Computed values

## YAlSi (Cmcm), (130) surface
r2SCAN results
remark: on (130), next to Si and Y
ΔE‡_diss(H2*, r²SCAN): 0.61 eV
ΔE‡_diss from H2(g) (r²SCAN): 0.385 eV
r2SCAN TS energy for H2 dissociation relative to the gas-phase molecule and clean surface: 0.39 eV